Computed values

When monoclinic lutetium oxide fluoride (element: F) is calculated with r²SCAN+rVV10, harmonic, the root-mean-square displacement of F along one axis at 298 K by r2SCAN is 0.107 Å.